DFT results

Na3PuO4 (Fmmm)
functional: DFT-HSE06
magnetic moment: 0.38 μ_B/atom

Al₂ZnAu₃ (P4/mmm)
functional: GAM
average volume per atom: 16.6 Å3/atom